According to r2SCAN+rVV10, the (100) surface of Ba4WN4Cl2 in P21/m (ending in half a plane of Ba over N) has a surface energy of 0.6 J/m2.

According to DFT (r2SCAN), the (1 1 0) orthorhombic CdPtRb2 surface in Cmcm has a surface energy of 0.3 J/m2.

At the DFT (r2SCAN) level, the (11-20) trigonal NiRhRu4 surface in P3m1 (film thickness 8.0 Å) shows a surface energy of 3.2 J/m2.

At the DFT (r2SCAN) level, the (1 1 -2) monoclinic TiIn2Se5 surface in C2/m shows a surface energy of 0.2 J/m2.

According to DFT (r2SCAN), the (1 0 0) orthorhombic CdPdEu surface in Pnma (outermost layer Eu, subsurface Cd) has a surface energy of 0.9 J/m2.

At the r2SCAN+U level, the (1 1 1) monoclinic TaCuO3 surface in C2/m (remark: perhaps lowered by a distortion) shows a surface energy of 0.8 J/m2.

At the DFT (r2SCAN) level, the (001) surface of Si17O6N14 in P21 shows a surface energy of 2.1 J/m2.

According to DFT (r2SCAN), the (001) surface of Zr2NiP in P21/m (ending in Zr over P) has a surface energy of 2.3 J/m2.

According to DFT (r2SCAN), the (10-11) hexagonal Zn3Ag2Y surface in P6/mmm (outermost layer a half layer of Zn, subsurface Ag) has a surface energy of 1.3 J/m2.

According to DFT (r2SCAN), the (11-20) hexagonal PtLuP surface in P-6m2 (film thickness 6.1 Å) has a surface energy of 1.5 J/m2.

According to r2SCAN+rVV10, the (1 1 0) monoclinic lanthanum orthoarsenate surface in P21/c has a surface energy of 0.8 J/m2.

According to r2SCAN+rVV10, the (1 0 2) tetragonal CuRhHf4 surface in P4/mmm has a surface energy of 2.3 J/m2.

According to DFT (r2SCAN), the (100) surface of Zn2GaGeI3 in Pmm2 has a surface energy of 0.3 J/m2.

At the r2SCAN+rVV10 level, the (001) surface of AgTa2Te4 in Pm shows a surface energy of 0.5 J/m2.

According to DFT (r2SCAN), the (1 0 0) cubic Cd8O7Te surface in Fm-3m (remark: perhaps lowered by a distortion) has a surface energy of 0.3 J/m2.

According to r2SCAN+rVV10, the (0001) rhombohedral CoGeTe3 surface in R-3 (outermost layer 3 Te, subsurface Ge) has a surface energy of 0.2 J/m2.